Formula; Symmetry; Method; Result
VPdPt; Cmcm; r2SCAN meta-GGA; density of states at the Fermi level with spin-orbit coupling 0.52 per eV per atom
cesium mercury bromide CsHgBr₃; Pm-3m, No. 221; r2SCAN+rVV10; density of states at the Fermi level with spin-orbit coupling 0.14 per eV per atom
intermetallic ScHf₂Sn₂; P4/mbm, No. 127; r2SCAN meta-GGA; density of states at the Fermi level with spin-orbit coupling 0.77 per eV per atom
V5W4Mo; P4/mmm; r2SCAN meta-GGA; density of states at the Fermi level with spin-orbit coupling 0.79 per eV per atom
MgHfPd3; Cm; r2SCAN meta-GGA; density of states at the Fermi level with spin-orbit coupling 0.50 per eV per atom
intermetallic Rh₅Ir; C2/m, No. 12; r2SCAN meta-GGA; "density of states at the Fermi level with spin-orbit coupling 1.14 per eV per atom; SOC-corrected cohesive energy 5.47 eV per atom"
intermetallic Hf₄Co₂Al₅; P2/m, No. 10; r2SCAN meta-GGA; "density of states at the Fermi level with spin-orbit coupling 0.37 per eV per atom; SOC-corrected cohesive energy 5.07 eV per atom"
rubidium scandium uranium sulfide Rb₄ScU₃S₈; R-3m, No. 166; r2SCAN+rVV10; density of states at the Fermi level with spin-orbit coupling 0.18 per eV per atom